With r2SCAN+rVV10, we obtain for cubic MoMn2Ga (space group Fm-3m) (remark: doubtful) a cell volume V (16 atoms) of 227.2 Å³.

Calculations on tetragonal Mn8Co (space group I4/mmm) with PBEsol (remark: not the ground state; doubtful) yield a volume of the conventional unit cell (Z = 2) of 185.2 Å³.

With PET-OMat-S (machine-learned potential), we obtain for PbZnTe2 (space group R3m) a unit-cell volume (hexagonal axes, 12 atoms) of 454.1 Å³.

Calculations on cubic Cu3Ti4O12 (space group Im-3) with PBEsol yield a volume of the conventional unit cell of 389.7 Å³ and a number of atoms in the cell of 38.

With MACE-MPA-0 (machine-learned potential), we obtain for tetragonal Sr4NiAu (space group P4/mmm) a unit cell volume of 214.0 Å³, a number of atoms in the cell of 6 and a volume per atom of 35.67 Å³.

Calculations on monoclinic Ba3SrCu2O6 (space group C2) with MACE-MPA-0 (machine-learned potential) yield a conventional cell volume (24 atoms) of 406.0 Å³.

Calculations on rhombohedral Sc2B2N (space group R-3m) with r²SCAN yield a volume of the conventional unit cell (hexagonal axes) of 158.8 Å³, a number of formula units Z of 3 and a volume per atom of 10.59 Å³.

Calculations on WGa31Sn8Sb16Te8 (space group Cm) with r2SCAN+rVV10 yield a volume of the conventional unit cell of 3711 Å³, a number of formula units Z of 2 and a volume per atom of 28.99 Å³.

Calculations on hexagonal ZrMoS4 (space group P-6m2) with rev-vdW-DF2 yield a unit-cell volume (Z = 1) of 120.5 Å³.

With PET-OMAD-S (machine-learned potential), we obtain for orthorhombic CsZn2GaSe4 (space group I222) a cell volume V of 472.0 Å³ and a number of atoms in the cell of 16.

Calculations on rhombohedral Hg6ZnS2Se5 (space group R3m) with MACE-MPA-0+D3(BJ) (machine-learned potential) yield a unit cell volume (hexagonal axes) of 1159 Å³ and a number of atoms in the cell of 42.

Calculations on PdGeTe (space group F-43m) with AM05 yield a unit cell volume (12 atoms) of 258.2 Å³.

With SevenNet-0 (machine-learned potential), we obtain for hexagonal Ru2CoNi (space group P-6m2) a cell volume of 49.95 Å³, a number of atoms in the cell of 4 and a volume per atom of 12.49 Å³.

With r²SCAN, we obtain for tetragonal Ti5MoMn4 (space group P4/mmm) a unit cell volume (10 atoms) of 150.7 Å³.

Calculations on KBeP (space group P63/mmc) with MACE-MPA-0 (machine-learned potential) yield a unit cell volume of 128.5 Å³, a number of formula units Z of 2 and a volume per atom of 21.42 Å³.

Calculations on rhombohedral Sn3ZnS4 (space group R-3m) with r²SCAN yield a volume of the conventional unit cell (hexagonal axes) of 536.3 Å³ and a number of formula units Z of 3.

Calculations on rhombohedral Ni3Pb2 (space group R-3m) with EAM (force field) yield a cell volume (hexagonal axes, Z = 6) of 558.7 Å³.

Calculations on monoclinic Rb4KTlCd2Ga2Se8 (space group P21) with r²SCAN yield a volume of the conventional unit cell of 1156 Å³, a number of formula units Z of 2 and a volume per atom of 32.10 Å³.

Calculations on orthorhombic ZrNbSi2 (space group Pmn21) with r²SCAN yield a unit cell volume (Z = 2) of 131.5 Å³.

With PBEsol, we obtain for Rh a conventional cell volume (4 atoms) of 54.12 Å³.

Calculations on C40 CrSi2 with r²SCAN yield a cell volume of 104.2 Å³ and a number of formula units Z of 3.

Calculations on tetragonal Rb2CuMnO4 (space group I-4) with PBE yield a unit-cell volume of 268.8 Å³ and a number of formula units Z of 2.

Calculations on Ge with revTPSS yield a volume of the unit cell (8 atoms) of 185.9 Å³ and a volume per atom of 23.24 Å³.

With r2SCAN+rVV10, we obtain for trigonal Hg3SiS2F6 (space group P-3m1) a cell volume (12 atoms) of 203.5 Å³.